Computed values

According to r²SCAN+rVV10, ordered BSe<sub>0.5</sub>S<sub>0.5</sub> [R-3m] has a conventional cell volume (hexagonal axes) of 359.8 Å³, a number of atoms in the cell of 24 and a volume per atom of 14.99 Å³.
At the PET-MAD-S 1.6 (machine-learned potential) level, Li2MgZrSeS3 [Pm] shows a conventional cell volume of 148.6 Å³ and a number of formula units Z of 1.
According to HISS+SOC, HfTa2C2 [Immm] has a conventional cell volume of 135.0 Å³ and a number of atoms in the cell of 10.
According to rVV10, Nb<sub>3</sub>SeO<sub>8</sub> [C2/m] has a conventional cell volume of 320.5 Å³ and a number of atoms in the cell of 24.
At the HSE06+D3(BJ) level, MoTaS2Se2 [P-6m2] shows a conventional cell volume (6 atoms) of 111.0 Å³.
According to DFT (r2SCAN), TiNb<sub>4</sub>Mo [P-3m1] has a conventional cell volume (Z = 1) of 103.9 Å³ and a volume per atom of 17.31 Å³.
According to PET-OMat-S (machine-learned potential), Cu2ZnGeS4 [Aem2] has a conventional cell volume of 610.3 Å³, a number of atoms in the cell of 32 and a volume per atom of 19.07 Å³.
At the DFT (r2SCAN) level, Zn<sub>3</sub>STe<sub>2</sub> [Cmc2<sub>1</sub>] shows a conventional cell volume of 605.8 Å³ and a number of formula units Z of 4.
At the hybrid DFT (HSE06) level, Ti<sub>4</sub>NiAl<sub>5</sub> [P4/mmm] shows a conventional cell volume of 151.5 Å³, a number of formula units Z of 1 and a volume per atom of 15.15 Å³.
At the PET-OMat-S+D3(BJ) (machine-learned potential) level, InSbSeTe<sub>2</sub> [R3m] shows a conventional cell volume (hexagonal axes, Z = 6) of 872.6 Å³ and a volume per atom of 29.09 Å³.
According to DFT (PBE), MnPd<sub>2</sub>Bi [Pmma] has a conventional cell volume (16 atoms) of 288.5 Å³.
At the PBEsol+D3 level, Li<sub>4</sub>Mg<sub>4</sub>BiAs<sub>3</sub> [P-43m] shows a conventional cell volume of 244.4 Å³ and a number of formula units Z of 1.
According to DFT (PBEsol), LiH [Fm-3m] has a conventional cell volume (8 atoms) of 62.79 Å³ and a volume per atom of 7.848 Å³.
At the DFT (r2SCAN) level, Ir<sub>3</sub>AgCu<sub>2</sub> [P3m1] shows a conventional cell volume of 83.85 Å³ and a number of formula units Z of 1.
At the DFT-LDA level, hexagonal tantalum disilicide shows a conventional cell volume (Z = 3) of 126.7 Å³.
According to r²SCAN+U+rVV10, Rb<sub>2</sub>CuMnCl<sub>6</sub> [C2] has a conventional cell volume of 990.8 Å³ and a number of formula units Z of 4.
At the HSEsol level, Cd<sub>4</sub>In<sub>2</sub>Te<sub>7</sub> [C2] shows a conventional cell volume of 895.2 Å³, a number of formula units Z of 2 and a volume per atom of 34.43 Å³.
At the DFT (r2SCAN) level, double perovskite Lu<sub>2</sub>NiMnO<sub>6</sub> shows a conventional cell volume of 209.0 Å³ and a number of atoms in the cell of 20.
At the vdW-DF3-opt1 level, NbIrP [P-62m] shows a conventional cell volume (9 atoms) of 130.5 Å³.
At the MACE-MPA-0 (machine-learned potential) level, BaPbTi<sub>2</sub>O<sub>6</sub> [P4mm] shows a conventional cell volume of 142.6 Å³, a number of formula units Z of 1 and a volume per atom of 14.26 Å³.
According to rev-vdW-DF2, GeSb<sub>2</sub>Te<sub>4</sub> (GST124) [C2/m] has a conventional cell volume (14 atoms) of 435.5 Å³.
According to DFT (PBE), Mg<sub>2</sub>CdZn<sub>5</sub>O<sub>8</sub> [R3m] has a conventional cell volume (hexagonal axes) of 614.9 Å³ and a number of atoms in the cell of 48.
According to hybrid DFT (HSE06), Cu<sub>2</sub>InAlSe<sub>4</sub> [I-4] has a conventional cell volume (16 atoms) of 374.0 Å³.
According to DFT (r2SCAN), Ti<sub>2</sub>BeB<sub>3</sub> [Pmm2] has a conventional cell volume (6 atoms) of 54.42 Å³ and a volume per atom of 9.070 Å³.